At the PET-OMAD-S+D3(BJ) (machine-learned potential) level, MgBa2H6 (Fm-3m, #225) shows a cell volume of 485.4 Å³ and a number of atoms in the cell of 36.

According to DFT (r2SCAN), Al4CoTc (Cmmm, #65) has a unit cell volume of 160.7 Å³, a number of atoms in the cell of 12 and a volume per atom of 13.39 Å³.

According to DFT (r2SCAN), MgZrN2 (I41/amd) has a unit cell volume (Z = 4) of 183.0 Å³ and a volume per atom of 11.44 Å³.

According to revTPSS, GeSi5 (P3m1, #156) has a conventional cell volume (Z = 1) of 123.4 Å³ and a volume per atom of 20.56 Å³.